DFT results

## Na₃BP₂ [P2₁/c, No. 14]
HSE06 results
calculated E_g: 2.61 eV

## Ba₂CaPtO₆ [Fm3̄m, No. 225]
r²SCAN results
position of the highest-frequency peak in the oxygen NQR spectrum: 1.70 MHz

## Janus SnSeS [P3m1, No. 156], nitrogen dopant on a sulfur site (N_S), at the allowed chemical potentials that minimize its formation energy
r2SCAN+rVV10 with HSE06 band edges results
ΔE_f(q = 0) with the Fermi energy at the VBM: 3.42 eV
ΔE_f(q = -1) with the Fermi energy at the VBM: 4.33 eV

## Ni₃GeS₄ [Pmm2, No. 25]
N12 results
mean atomic volume: 16.4 A^3/atom

## dhcp cobalt metal
r²SCAN results
enthalpy of formation: 0.02 eV atom⁻¹
observed: Co (β, fcc, Fm-3m): formation enthalpy = 0.00477 eV/atom (298 K, relative to α hexagonal Co)

## LiBe₂BO₄ (010) surface [Pmn2₁, No. 31]
r²SCAN results
surface energy γ: 1.02 J m-2

## TlAg3VSe4 [P-43m]
r2SCAN+rVV10 results
magnitude of the V spin magnetic moment with spin-orbit coupling: 1.11 Bohr magnetons

## Hg2P3Br [Pbcn]
HSE06 results
calculated E_g: 1.64 eV

## CdC₆O₄Cl₂·3H₂O (011) surface [C2/c, No. 15], top layer O (out of OH), then H (out of OH) and Cl
r2SCAN+rVV10 results
outward displacement of the outermost O atoms relative to the slab centre: -0.08 angstrom

## La₃CAs [Cmcm, No. 63]
r2SCAN+rVV10 results
energy above the convex hull: 55 meV atom⁻¹
atomisation energy per atom: 5.50 eV atom⁻¹
theoretical density: 6.59 g/cc

## TiFeRuSi [F-43m], B on Si's site
r2SCAN with HSE06 band edges results
acceptor ionization energy (0/-): 0.00 eV
trap depth E_c − E_t (0/-): 1.37 eV

## BeSnAsP [I2₁2₁2₁, No. 24], carbon dopant on a phosphorus site (C_P)
r2SCAN with HSE06 band edges results
acceptor ionization energy (0/-): 0.03 eV
trap depth E_c − E_t (0/-): 1.35 eV

## Ba₂TiVS₆ [P3̄m1, No. 164]
r2SCAN shifted to the HSE06 gap results
refractive index extrapolated to infinite wavelength: 3.26
high-frequency dielectric constant: 10.6
real refractive index (589 nm): 2.70
double refraction at long wavelengths: 0.507
birefringence at 589 nm: 0.282
direct absorption onset at α = 1 μm⁻¹: 1.16 eV

## CdZn₄Te₅ [P3m1, No. 156]
r2SCAN+SOC results
Seebeck coefficient S (undoped, DOS scattering, 600 K): -912 μV K⁻¹
Seebeck coefficient S (undoped, DOS scattering, 900 K): -616 μV K⁻¹

## La₄Ga₆O₁₅ [Ima2, No. 46]
r²SCAN results
remark: without LO-TO splitting
highest optical phonon frequency at Γ: 756 cm⁻¹

## Ca₂AlIn₃O₈ [Pm, No. 6]
MACE-MPA-0 (machine-learned potential) results
mean atomic volume: 13.5 A^3/atom

## K₄OsO₄ [I4/m, No. 87]
HSE06 results
calculated minimum direct band gap: 2.32 eV

## LaIr₂Al₂ [P4/nmm, No. 129]
r²SCAN results
lightness (L*): 78
a* value: 1
CIE b*: -4
metric chroma C*_ab: 4

## tungsten sulfide selenide [P3̄m1, No. 164]
r2SCAN+rVV10 results
axial thermal expansivity (1/a)(da/dT) at 300 K: 6.1 ppm/K
thermal expansion coefficient along the b axis at 300 K: 6.1 ppm/K
axial thermal expansivity α_c at 300 K: 9.5 ppm/K

## PdCu₅Au₆ [Immm, No. 71]
r²SCAN results
lightness (L*): 83
a* value: 0.00
CIE b*: 10
metric chroma C*_ab: 10

## Hf₂MoIr [P4/mmm, No. 123], 193Ir Mössbauer spectroscopy
r²SCAN results
Ir IS vs. Ir metal: 1.14 mm/s

## NaSr₂TeO₆ [P2₁/c, No. 14]
r²SCAN results
Drude plasma frequency: 0.40 eV
Fermi-surface rms average of v_F: 0.56 ×10⁵ m/s
bulk resistivity × electron mean free path: 184 ×10⁻¹⁶ Ω m²
plasma frequency along the direction where it is lowest: 0.32 eV
plasma frequency along the direction where it is highest: 0.52 eV
ρλ along the most favorable axis: 117 ×10⁻¹⁶ Ω m²

## In4BiSb3 [I4mm], at 0.5 GPa
GGA-PBEsol results
remark: doubtful: it relaxed to a cell whose proportions differ from the given one's by over 8%
lowest ω_opt(Γ) (< 0 if imaginary): 32.94 cm⁻¹

## Ba₂AuSi [R3m, No. 160]
GGA-PBEsol results
lowest ω_opt(Γ) (< 0 if imaginary): 56.87 cm⁻¹
phonon resistivity ρ_ph perpendicular to c at T = 300 K: 64.73 micro-ohm cm
c-axis electron-phonon resistivity at 300 K: 128.7 micro-ohm cm
electron-phonon coupling constant λ: 0.521
electron MFP at 300 K: 4.205 nm

## Sc2CdGeO5 [P3m1]
HSE06 results
optical absorption threshold at 10 per micron: 3.173 eV
reflectivity at 589 nm: 17.42 %
real refractive index (589 nm): 2.433
optical extinction coefficient at a wavelength of 589 nm: 0.000
real refractive index (193 nm): 2.602
optical extinction coefficient at a wavelength of 193 nm: 1.458

## Ti2O3F [Pnnm]
HSE06 results
largest sphere-integrated Ti moment magnitude: 0.24 Bohr magnetons

## LaSc₂Zn₃ [P4/mmm, No. 123]
r²SCAN results
magnetization: 0.045 T
P(E_F): 7 %

## CsRb₃Tl₂Br₆ [C2/m, No. 12]
r2SCAN+rVV10 results
electric field gradient (EFG) V_zz at cesium nuclei: -2.15 ×10²¹ V/m²
Cs quadrupolar asymmetry parameter η_Q: 0.24
magnitude of C_Q(Cs): 0.178 MHz
position of the highest-frequency peak in the cesium NQR spectrum: 0.038 MHz
electric field gradient (EFG) V_zz at thallium nuclei: -0.86 ×10²¹ V/m²
Tl quadrupolar asymmetry parameter η_Q: 0.96

## Gd₂MgHfO₆ [Ibca, No. 73]
HSE06 results
calculated minimum direct band gap: 5.13 eV

## barium metaniobate [Pbam, No. 55], neutral missing niobium atom (v_Nb), at the Nb-rich extreme
r²SCAN results
unrelaxed defect formation energy: 18.93 eV
variation of the total magnetic moment: 1 Bohr magnetons

## LuPaO₄ [Pmmn, No. 59]
r²SCAN results
enthalpy of formation: -3.96 eV atom⁻¹

## NdEr₃S₆ [P2₁/m, No. 11]
HSE06 results
high-frequency dielectric constant: 6.05
refractive index n: 2.46
Δn: 0.038
reflectivity below the band gap: 0.178
electronic part of the polarisability (α_el): 34.7 Å³ per formula unit